Crystal; Symmetry; Method; Result
Al3Cu3Co; R3m, No. 160; PBEsol; volume of the conventional unit cell (hexagonal axes, Z = 3) 265.0 Å³
ZnReSiO2N2; Cm; PBEsol; "volume of the conventional unit cell 554.4 Å³; number of formula units Z 8"
Hf2SnS6; P-3m1; r2SCAN+D3(BJ); "volume of the conventional unit cell 203.1 Å³; number of formula units Z 1"
KIBr2; P6_3/mmc, No. 194; rev-vdW-DF2; "volume of the conventional unit cell 378.0 Å³; number of formula units Z 2"
Li4SrP2; R-3m, No. 166; LDA; "volume of the conventional unit cell (hexagonal axes) 353.9 Å³; number of atoms in the cell 21"
TlGaF6; R-3; r2SCAN; volume of the conventional unit cell (hexagonal axes, 24 atoms) 318.4 Å³
La2Se2HF; P-6m2, No. 187; rSCAN; "volume of the conventional unit cell 122.8 Å³; number of atoms in the cell 6"
Si3Ge5; Pm, No. 6; PET-MAD-S 1.6 (machine-learned potential); "volume of the conventional unit cell 348.0 Å³; number of formula units Z 2"
Y4Te3SeF4; Cm, No. 8; PBEsol; "volume of the conventional unit cell 549.2 Å³; number of formula units Z 2; volume per atom 22.88 Å³"
Sn3GeSi; R3m, No. 160; r2SCAN; "volume of the conventional unit cell (hexagonal axes) 882.9 Å³; number of formula units Z 6; volume per atom 29.43 Å³"
IrRhGe4; P4/mmm; r2SCAN; "volume of the conventional unit cell (Z = 1) 102.8 Å³; volume per atom 17.13 Å³"
CuLuSi; P6_3mc, No. 186; r2SCAN; volume of the conventional unit cell (6 atoms) 102.6 Å³
β-K3AlF6; I4/m; revPBE+D3; volume of the conventional unit cell (100 atoms) 1598 Å³
SrCaZrTiO6; P-42c; LDA; "volume of the conventional unit cell 240.2 Å³; number of atoms in the cell 20; volume per atom 12.01 Å³"
MnTeO3 (manganese(II) tellurite); Pnma, No. 62; r2SCAN+U; "volume of the conventional unit cell 262.8 Å³; number of atoms in the cell 20; volume per atom 13.14 Å³"
Na3SeO4H; P-43m; r2SCAN; "volume of the conventional unit cell (9 atoms) 127.9 Å³; volume per atom 14.21 Å³"
ZnMgO2; P-4m2, No. 115; rigid-ion Morse (force field); "volume of the conventional unit cell 47.53 Å³; number of formula units Z 1; volume per atom 11.88 Å³"
Ti4ON4; Cm; r2SCAN; "volume of the conventional unit cell (Z = 2) 184.7 Å³; volume per atom 10.26 Å³"
C4H9AsO4S; Pc; r2SCAN+D4; "volume of the conventional unit cell 421.4 Å³; number of formula units Z 2; volume per atom 11.09 Å³"
PbSnSi; P3m1, No. 156; r2SCAN; "volume of the conventional unit cell 190.0 Å³; number of atoms in the cell 6; volume per atom 31.66 Å³"
PdSrTe; Fdd2, No. 43; r2SCAN; "volume of the conventional unit cell 654.5 Å³; number of atoms in the cell 24; volume per atom 27.27 Å³"
AgNiNb; P6_3/mmc, No. 194; rVV10; "volume of the conventional unit cell 93.16 Å³; number of formula units Z 2"
W2Pt4Ni3; C2/m; r2SCAN; "volume of the conventional unit cell 246.4 Å³; number of formula units Z 2"
Na2Mn5As4; R-3m; r2SCAN; "volume of the conventional unit cell (hexagonal axes) 668.2 Å³; number of formula units Z 3"